{"compound": "Mo6AgPt", "space_group": "Pm-3, No. 200", "method": "EAM (force field)", "unit cell volume (Z = 1) [Å³]": 130.2}
{"compound": "Ba5Ir6O18", "space_group": "Im-3, No. 204", "method": "r2SCAN", "unit cell volume (Z = 2) [Å³]": 843.3}
{"compound": "YAlN2", "space_group": "R-3m, No. 166", "method": "PBE", "unit cell volume (hexagonal axes) [Å³]": 139.6, "number of formula units Z": 3, "volume per atom [Å³]": 11.63}
{"compound": "BaSrZr2O6", "space_group": "Amm2", "method": "PBEsol", "unit cell volume (20 atoms) [Å³]": 287.8, "volume per atom [Å³]": 14.39}
{"compound": "cuprite (Cu2O)", "method": "PBE+U", "unit cell volume [Å³]": 83.15, "number of formula units Z": 2, "volume per atom [Å³]": 13.86}
{"compound": "KGeTaO5", "space_group": "C2/c, No. 15", "method": "PBEsol", "unit cell volume (Z = 4) [Å³]": 439.5}
{"compound": "FeHfTe", "space_group": "F-43m, No. 216", "method": "r2SCAN", "unit cell volume (Z = 4) [Å³]": 217.9, "volume per atom [Å³]": 18.16}
{"compound": "GaSnSbO6", "space_group": "P4_2nm, No. 102", "method": "LDA", "unit cell volume (Z = 2) [Å³]": 197.5, "volume per atom [Å³]": 10.97}